DFT results

| Compound | Space group | Functional | Remark | Onset of direct absorption at 1 per μm [eV] | Calculated onset above band gap [eV] | Onset of direct absorption at 10 per μm [eV] | Direct absorption at 589 nm [per μm] | Efficiency of an ideal solar cell 0.5 μm thick by direct absorption [%] |
|---|---|---|---|---|---|---|---|---|
| C8H9NO2S | P-1 | r2SCAN+rVV10 shifted to the HSE06 gap | - | 4.30 | 0.11 | 4.55 | 0.00 | 0.0 |
| C19H13BrO3S | P-1 | r2SCAN+rVV10 shifted to the HSE06 gap | - | 3.59 | 0.05 | 3.74 | 0.00 | 0.9 |
| Sb₄O₅Cl₂ | P2₁/c | r2SCAN+rVV10 shifted to the HSE06 gap | - | 3.98 | 0.46 | 4.25 | 0.00 | 0.0 |
| C10H10Br2CdN2 | Pnnm | r2SCAN+rVV10 shifted to the HSE06 gap | - | 4.43 | 0.45 | 5.20 | 0.00 | 0.0 |
| ZnMnGa4S8 | C2 | r2SCAN shifted to the HSE06 gap | - | 3.56 | 0.17 | 4.07 | 0.00 | 1.1 |
| BaHgPdF6 | C2 | r2SCAN shifted to the HSE06 gap | - | 3.87 | 0.35 | 4.61 | 0.00 | 0.2 |
| Fe₂CaCl₆ | C2/m | r2SCAN+U+rVV10 shifted to the HSE06 gap | - | 3.75 | 0.34 | 5.34 | 0.00 | 0.4 |
| InMnTlBr₄ | P2₁/m | r2SCAN+U+rVV10 shifted to the HSE06 gap | - | 3.78 | 0.17 | 4.01 | 0.00 | 0.4 |
| C₁₄H₁₂ClNO | Pc | r2SCAN+rVV10 shifted to the HSE06 gap | - | 3.45 | 0.11 | 3.46 | 0.00 | 1.4 |
| Na3TbMo2O6 | C2/m | r2SCAN+U shifted to the HSE06 gap | 4f levels left out | 3.90 | 0.36 | 3.96 | 0.00 | 0.1 |
| LiAgPb2Br6 | R3 | r2SCAN+rVV10 shifted to the HSE06 gap | - | 4.09 | 0.03 | 4.19 | 0.00 | 0.0 |
| C8H10N2O7S | P-1 | r2SCAN+rVV10 shifted to the HSE06 gap | - | 4.17 | 0.00 | 4.22 | 0.00 | 0.0 |
| NH₆FeAs₂O₈ | P-1 | r2SCAN+U shifted to the HSE06 gap | - | 3.81 | 0.08 | 4.70 | 0.00 | 0.2 |
| CdDyCsSe₃ | Cmcm | r2SCAN+rVV10 shifted to the HSE06 gap | 4f levels left out | 3.19 | 0.08 | 3.62 | 0.00 | 2.9 |
| RbAgInF6 | C2 | r2SCAN shifted to the HSE06 gap | - | 2.91 | 0.04 | 4.72 | 0.00 | 2.2 |
| Li4PbNiO6 | C2 | r2SCAN+U shifted to the HSE06 gap | - | 3.31 | 0.39 | 3.49 | 0.00 | 2.0 |
| TlHIBr | R3m | r2SCAN+rVV10 shifted to the HSE06 gap | - | 4.28 | 0.35 | 4.38 | 0.00 | 0.0 |
| Cs2PrNdS4 | P2/m | r2SCAN+rVV10 shifted to the HSE06 gap | 4f levels left out | 3.35 | 0.36 | 3.52 | 0.00 | 1.8 |
| C8H6Cl2CuN2 | C2/m | r2SCAN+rVV10 shifted to the HSE06 gap | - | 2.89 | 0.10 | 2.91 | 0.00 | 3.7 |
| Cu₃LiCs₂F₁₂ | R-3m | r2SCAN shifted to the HSE06 gap | - | 3.03 | 0.05 | 3.03 | 0.00 | 4.2 |
| TaSnGaO₆ | P-31c | r2SCAN shifted to the HSE06 gap | - | 4.81 | 0.29 | 5.36 | 0.00 | 0.0 |
| C₈H₇KO₂Se | P2₁/c | r2SCAN+rVV10 shifted to the HSE06 gap | - | 3.95 | 0.08 | 4.33 | 0.00 | 0.1 |
| BaEu₂P₂O₈ | R-3m | r2SCAN shifted to the HSE06 gap | - | 3.79 | 0.02 | 4.08 | 0.00 | 0.3 |
| TiPbSr₂O₆ | P2₁/c | r2SCAN shifted to the HSE06 gap | - | 3.60 | 0.38 | 4.02 | 0.00 | 0.9 |
| GaRbCs₂O₃ | C2/m | r2SCAN shifted to the HSE06 gap | - | 4.48 | 0.32 | 5.10 | 0.00 | 0.0 |
| RbNa(SH)2 | I4/m | r2SCAN shifted to the HSE06 gap | - | 4.77 | 0.32 | 5.40 | 0.00 | 0.0 |
| MgCa₅Se₆ | C2/m | r2SCAN+rVV10 shifted to the HSE06 gap | - | 3.95 | 0.87 | 4.13 | 0.00 | 0.1 |
| C₅H₁₂GaN | P2₁/c | r2SCAN+rVV10 shifted to the HSE06 gap | - | 6.33 | 0.30 | 6.83 | 0.00 | 0.0 |
| C₁₀H₁₂ClNO₂ | P-1 | r2SCAN+rVV10 shifted to the HSE06 gap | - | 4.16 | 0.00 | 4.35 | 0.00 | 0.0 |
| Ag2VO2(PO4) | C2/m | r2SCAN shifted to the HSE06 gap | - | 3.45 | 0.19 | 3.74 | 0.00 | 1.6 |
| 8H-zinc sulfide | - | r2SCAN shifted to the HSE06 gap | - | 3.42 | 0.03 | 4.61 | 0.00 | 1.6 |
| TcHgO₄Cl | C2/m | r2SCAN+rVV10 shifted to the HSE06 gap | - | 3.86 | 0.16 | 4.26 | 0.00 | 0.1 |